DFT results

When SrAu2SnSe4 (I222, no. 23) is calculated with r2SCAN+rVV10, the energy above the convex hull is 54 meV atom⁻¹, the crystal binding energy relative to isolated atoms is 3.72 eV atom⁻¹, the ρ_calc is 6.87 g/cc and the SOC-corrected formation energy is -0.724 eV atom⁻¹.
When LaMnInTe3 (Cmcm, no. 63) is calculated with r2SCAN+rVV10, the La 5d orbital occupancy per atom is 1.9, the La 4f orbital occupancy per atom is 0.2, the centre of gravity of the occupied La 4f states with respect to the top of the valence band is -1.36 eV, the Mn 3d orbital occupancy per atom is 5.4, the centre of gravity of the occupied Mn 3d states with respect to the top of the valence band is -3.34 eV and the In 5s orbital occupancy per atom is 1.9.
We ran r2SCAN+rVV10 with HSE06 band edges on a Fm-3m SnF3(110)/Ia-3 Lu2O3(110) heterostructure and found that its valence band discontinuity ΔE_v (positive if higher in the film) is 0.63 eV and its conduction band discontinuity ΔE_c (positive if higher in the film) is -1.11 eV.
When Cu2In2TeS3 (C2, no. 5) is calculated with r2SCAN, the frequency of the most intense IR-active phonon is 302 cm-1, the maximum IR mode intensity is 318 km/mol, the total infrared intensity is 1914 km/mol and the maximum polar-mode LO frequency ω_LO is 322 cm-1.
We ran r2SCAN+rVV10 on POF (Pna21, no. 33) and found that its P 3p orbital occupancy per atom is 1.7, its centre of gravity of the occupied P 3p states with respect to the top of the valence band is -4.73 eV, its O 2p orbital occupancy per atom is 4.6, its centre of gravity of the occupied O 2p states with respect to the top of the valence band is -5.15 eV, its F 2p orbital occupancy per atom is 5.4 and its centre of gravity of the occupied F 2p states with respect to the top of the valence band is -6.16 eV.
When Pt8Ga (I4/mmm, no. 139) is calculated with r2SCAN, the compression modulus is 260 GPa.
When interstitial O in MoTeO6 (R-3) is calculated with HSE06, the (+/0) defect level above the top of the valence band is 2.20 eV and the (+/0) defect level below the bottom of the conduction band is 0.67 eV.
We ran r2SCAN+rVV10 with HSE06 band edges on monolayer PtSeS stacked on monolayer MoSTe (remark: unreliable, as it has next to no gap; this method failed a lab check: barrier for holes) and found that its valence band discontinuity ΔE_v (positive if higher in the bottom layer) is 1.62 eV.